HSE06+SOC run on W₃Y₂Ba₆O₁₈ in R3̄m, holes finished: highest power factor over relaxation time (300 K) = 21 ×10¹⁰ W/(m K² s), highest power factor over relaxation time (600 K) = 33 ×10¹⁰ W/(m K² s), highest power factor over relaxation time (900 K) = 35 ×10¹⁰ W/(m K² s)